Task: estimate the r²SCAN result for orthorhombic ScIrAl2 [#63].
Answer: ħω_p (intraband, unscreened) 4.40 eV, lowest bare plasma energy over all polarisations 3.92 eV, lowest bulk plasmon energy 17.69 eV, plasmonic figure of merit −ε′/ε″ at 633 nm 0.16, solar absorptance of an opaque sample 42 % and luminous transmittance T_lum for a 10 nm thin film 29 %

Q: What does r2SCAN+rVV10 give for trigonal Tl4Ge7S3 [#164]?
A: The formation energy is -0.21 eV per atom.

Q: What does HSE06 give for cubic BaAg5 [#216]?
A: The formation energy is -0.11 eV per atom.

Task: estimate the HSE06 result for the S–S complex (S(P)–S(P)) in ZB indium monophosphide.
Answer: total magnetic moment in charge state +2 0 Bohr magnetons